Calculated properties

Crystal, Symmetry, Method, Formation energy [eV/atom]
monoclinic Sc3ZrO, Cm, r2SCAN, -1.26